Simulation summary

Al8CuPt3 (#221) | r2SCAN meta-GGA | total spin moment 0.00 μB per formula unit
Rh5Co3 (#123) | TASK | total magnetic moment 10.62 μB per formula unit
PtCu2Fe (#123) | GGA-PBEsol (remark: another spin order may be lower) | magnetic moment 3.50 μB/formula unit
WAl12 (Im-3) | r2SCAN meta-GGA | magnetic moment 0.00 μB/formula unit